Computed values

We ran r²SCAN on BaCuGa2Pd (P4/nmm) and found that its width of hyperbolic range is 0.00 eV and its mean interband ε2 from 800 to 2500 nm is 39.